DFT results

Within r²SCAN, triclinic Cd8 Mg2 S1 Se1 Te8 (P1, #1) (at 6 GPa) is found to have a distance from Se to its farthest first-shell neighbor of 2.612 Å and a ΔV/V of -10.49 %.